First-principles data

Nb4N5 (I4/m) / r2SCAN meta-GGA / unit-cell volume (18 atoms) 202.6 Å³
GaP (Pa-3) / GFN1-xTB (tight binding) / unit-cell volume 335.4 Å³ / number of atoms in the cell 16
PuCeCl6 (P-6) / r2SCAN+U / unit-cell volume (Z = 1) 207.7 Å³
Zn4RuTi5 (P4/mmm) / r2SCAN meta-GGA / unit-cell volume 150.5 Å³ / number of formula units Z 1 / volume per atom 15.05 Å³
Li2CsSb (Pmmn) / r2SCAN meta-GGA / unit-cell volume 256.4 Å³ / number of atoms in the cell 8
orthorhombic BaI2 / SevenNet-0+D3(BJ) (machine-learned potential) / unit-cell volume (Z = 4) 496.5 Å³
NaCd2PuO6 (R3) / r2SCAN meta-GGA / unit-cell volume (hexagonal axes, Z = 3) 412.8 Å³
ZnS (P3m1) / r2SCAN meta-GGA / unit-cell volume (16 atoms) 313.3 Å³
GaMnBr2F (P4/mmm) / r2SCAN+U / unit-cell volume 118.0 Å³ / number of formula units Z 1
Ni3PdFe2Mn2 (P4mm) / PET-OMat-S (machine-learned potential) / unit-cell volume (8 atoms) 99.25 Å³ / volume per atom 12.41 Å³
AlGa5P6 (P3m1) / DFT (PBEsol) / unit-cell volume (12 atoms) 241.7 Å³
Ca2SnS4 (P-4) / r2SCAN+rVV10 / unit-cell volume (Z = 1) 188.0 Å³ / volume per atom 26.85 Å³
Cu2AsBr (R3m) / DFT (PBEsol) / unit-cell volume (hexagonal axes) 236.3 Å³ / number of formula units Z 3 / volume per atom 19.69 Å³
C7H3N4I (P2_1) / r2SCAN+rVV10 / unit-cell volume (Z = 2) 386.4 Å³
In3B4As3Sb4 (R3m) / PET-OMAD-S (machine-learned potential) / unit-cell volume (hexagonal axes, Z = 3) 915.6 Å³
K2Sn2S5 (C2/c) / HSE06 hybrid DFT / unit-cell volume (Z = 4) 967.7 Å³
PrNb2Ir2 (I4/mmm) / r2SCAN meta-GGA / unit-cell volume 210.4 Å³ / number of formula units Z 2
HfF (R-3m) / r2SCAN+rVV10 / unit-cell volume (hexagonal axes) 188.4 Å³ / number of formula units Z 6
Pt2Ru3V4 (C2/m) / r2SCAN meta-GGA / unit-cell volume 249.3 Å³ / number of formula units Z 2 / volume per atom 13.85 Å³
Ga3WHf2 (R-3m) / HSE06 hybrid DFT / unit-cell volume (hexagonal axes) 308.8 Å³ / number of atoms in the cell 18 / volume per atom 17.15 Å³
V3Ta2Ge (P6_3/mmc) / r2SCAN meta-GGA / unit-cell volume (Z = 2) 178.9 Å³ / volume per atom 14.91 Å³
B8 AlAs / PET-OMAD-S (machine-learned potential) / unit-cell volume 72.08 Å³ / number of atoms in the cell 4
SrCe2O4 (I-42d) / r2SCAN meta-GGA / unit-cell volume 417.5 Å³ / number of atoms in the cell 28
ZnBiLaO4 (Pca2_1) / r2SCAN+rVV10 / unit-cell volume (28 atoms) 423.4 Å³